Computed values

Crystal; Space group; Theory; Result
Ti6Rh5Zn; C2/m, no. 12; r²SCAN; "principal EFG component Vzz at the Zn site -0.97 ×10²¹ V/m²; η of the EFG at Zn 0.62; Zn NQCC (absolute value) 2.85 MHz; Zn NQR frequency ν_NQR (highest line) 0.802 MHz"
YRh2Al2; P4/nmm, no. 129; r²SCAN; "principal EFG component Vzz at the Y site 0.67 ×10²¹ V/m²; η of the EFG at Y 0.00"
AgIn6Sn3; P21/m, no. 11; r²SCAN; "principal EFG component Vzz at the Ag site -2.85 ×10²¹ V/m²; η of the EFG at Ag 0.45"
Ta4AlB10; P6/mmm; r²SCAN; "principal EFG component Vzz at the Al site 0.85 ×10²¹ V/m²; η of the EFG at Al 0.00; Al NQCC (absolute value) 3.00 MHz; Al NQR frequency ν_NQR (highest line) 0.900 MHz"
LaVNiP2; I-4m2, no. 119; r²SCAN; "principal EFG component Vzz at the P site -3.32 ×10²¹ V/m²; η of the EFG at P 0.56"
Co3Pt12Zn; P4/mmm; r²SCAN; "principal EFG component Vzz at the Zn site 0.21 ×10²¹ V/m²; η of the EFG at Zn 0.00; Zn NQCC (absolute value) 0.619 MHz; Zn NQR frequency ν_NQR (highest line) 0.186 MHz"
GdAuAs2; Pnma; r²SCAN; "principal EFG component Vzz at the Gd site 6.13 ×10²¹ V/m²; η of the EFG at Gd 0.14; Gd NQCC (absolute value) 188 MHz; Gd NQR frequency ν_NQR (highest line) 94.4 MHz"
MnVCl6; P1, no. 1; r²SCAN+U+rVV10; "principal EFG component Vzz at the Mn site -2.61 ×10²¹ V/m²; η of the EFG at Mn 0.08; Mn NQCC (absolute value) 20.8 MHz; Mn NQR frequency ν_NQR (highest line) 6.24 MHz; principal EFG component Vzz at the V site -7.84 ×10²¹ V/m²; η of the EFG at V 0.13"
YAuGa4; Cmcm; r²SCAN; "principal EFG component Vzz at the Y site 3.86 ×10²¹ V/m²; η of the EFG at Y 0.34"
cubic perovskite CsHgF3; -; r²SCAN; "principal EFG component Vzz at the Cs site 0.00 ×10²¹ V/m²; principal EFG component Vzz at the Hg site 0.00 ×10²¹ V/m²; principal EFG component Vzz at the F site 12.0 ×10²¹ V/m²; η of the EFG at F 0.00"
Cd4Be3Si3O12Te; P-43n, no. 218; r²SCAN; "principal EFG component Vzz at the Si site 0.46 ×10²¹ V/m²; η of the EFG at Si 0.00; principal EFG component Vzz at the O site -5.22 ×10²¹ V/m²; η of the EFG at O 0.76; O NQCC (absolute value) 3.23 MHz; O NQR frequency ν_NQR (highest line) 0.889 MHz"
LiCaPaS4; Imma, no. 74; r²SCAN+rVV10; "principal EFG component Vzz at the Li site -0.048 ×10²¹ V/m²; η of the EFG at Li 0.70; Li NQCC (absolute value) 0.047 MHz; Li NQR frequency ν_NQR (highest line) 0.025 MHz; principal EFG component Vzz at the Ca site 1.22 ×10²¹ V/m²; η of the EFG at Ca 0.09"